According to OFR2, ZrTi5S8 (space group Cmmm) has a unit cell volume (28 atoms) of 470.3 Å³.